MgTeO4 (#13), substitutional antimony impurity at the tellurium site (Sb_Te), in equilibrium with the competing phases the host would decompose into by r2SCAN with HSE06 band edges (remark: further charges may be stable) → ΔEf(q = 0) with the Fermi energy at the VBM 1.57 eV, ΔEf(q = -1) with the Fermi energy at the VBM 3.24 eV
CdIn4As4S (R3m), N on S's site, in the growth that favours it most by r2SCAN+rVV10 with HSE06 band edges → ΔEf(q = 0) with the Fermi energy at the VBM 2.47 eV, ΔEf(q = -1) with the Fermi energy at the VBM 2.51 eV
triclinic WO3 (P-1), N on O's site, site 2i at 0.22 0.03 1.01, in the growth that favours it most by r2SCAN with HSE06 band edges → ΔEf(q = +1) with the Fermi energy at the VBM 1.82 eV, ΔEf(q = 0) with the Fermi energy at the VBM 3.57 eV, ΔEf(q = -1) with the Fermi energy at the VBM 4.99 eV
AgZnInSe3 (Cm), In on Zn's site, in the growth that favours it most by r2SCAN+rVV10 with HSE06 band edges → ΔEf(q = +1) with the Fermi energy at the VBM -0.37 eV, ΔEf(q = 0) with the Fermi energy at the VBM 0.56 eV
YCuTeS (P21/c), Fe on Cu's site, in the growth that favours it most by r2SCAN with HSE06 band edges (remark: further charges may be stable) → ΔEf(q = +2) with the Fermi energy at the VBM 0.08 eV, ΔEf(q = +1) with the Fermi energy at the VBM 0.29 eV, ΔEf(q = 0) with the Fermi energy at the VBM 1.00 eV, ΔEf(q = -1) with the Fermi energy at the VBM 2.39 eV, ΔEf(q = -2) with the Fermi energy at the VBM 4.06 eV
Cu2CdSnTe2S2 (Fmm2), Li on Cd's site, in the growth that favours it most by r2SCAN+rVV10 with HSE06 band edges → ΔEf(q = 0) with the Fermi energy at the VBM 0.42 eV, ΔEf(q = -1) with the Fermi energy at the VBM 0.45 eV
beta-TaON, substitutional fluorine impurity at the oxygen site (F_O), in the growth regime where the defect forms most readily by r2SCAN with HSE06 band edges (remark: further charges may be stable) → ΔEf(q = +1) with the Fermi energy at the VBM -2.42 eV, ΔEf(q = 0) with the Fermi energy at the VBM 0.69 eV
ordered Cd0.5Zn0.5Se (#8), zinc vacancy defect (Vac_Zn), 2a site, fractional coordinates 0.49, 0, 0.48, growth limit where the defect forms most readily by r2SCAN+rVV10 with HSE06 band edges (remark: further charges may be stable) → ΔEf(q = +2) with the Fermi energy at the VBM 1.91 eV, ΔEf(q = 0) with the Fermi energy at the VBM 2.15 eV, ΔEf(q = -1) with the Fermi energy at the VBM 2.40 eV, ΔEf(q = -2) with the Fermi energy at the VBM 3.25 eV
GeTa2O6 (Cc), interstitial H, in the growth that favours it most by r2SCAN with HSE06 band edges → ΔEf(q = +1) with the Fermi energy at the VBM -0.59 eV, ΔEf(q = -1) with the Fermi energy at the VBM 4.59 eV
CuNiSbS3 (P212121), Mg on Cu's site, in the growth that favours it most by r2SCAN with HSE06 band edges → ΔEf(q = +1) with the Fermi energy at the VBM 0.02 eV, ΔEf(q = 0) with the Fermi energy at the VBM 1.43 eV
TbTaO4 (C2/c), interstitial Ta, in the growth that favours it most by r2SCAN with HSE06 band edges (remark: further charges may be stable) → ΔEf(q = -1) with the Fermi energy at the VBM 9.70 eV
BiSnSbO6 (#149), substitutional fluorine impurity at the oxygen site (F_O), in the growth regime where the defect forms most readily by r2SCAN with HSE06 band edges → ΔEf(q = +1) with the Fermi energy at the VBM -1.32 eV, ΔEf(q = -1) with the Fermi energy at the VBM 4.08 eV
AgBiS2 (R-3m), N on S's site, in the growth that favours it most by r2SCAN with HSE06 band edges → ΔEf(q = 0) with the Fermi energy at the VBM 3.51 eV, ΔEf(q = -1) with the Fermi energy at the VBM 3.51 eV
Ba4TiSb4 (P42/nmc), Ti vacancy, in the growth that favours it most by r2SCAN+rVV10 with HSE06 band edges (remark: further charges may be stable) → ΔEf(q = -4) with the Fermi energy at the VBM 4.52 eV
titanite-type CaAlTaO5, substitutional magnesium impurity at the aluminum site (Mg_Al), in the growth regime where the defect forms most readily by r2SCAN with HSE06 band edges → ΔEf(q = 0) with the Fermi energy at the VBM 2.35 eV, ΔEf(q = -1) with the Fermi energy at the VBM 3.57 eV
Sr3AlSb3 (Cmce), La on Sr's site, site 16g at 0.18 0.2 0.87, in the growth that favours it most by r2SCAN+rVV10 with HSE06 band edges (remark: further charges may be stable) → ΔEf(q = +1) with the Fermi energy at the VBM -0.21 eV, ΔEf(q = -1) with the Fermi energy at the VBM 2.26 eV, ΔEf(q = -2) with the Fermi energy at the VBM 3.74 eV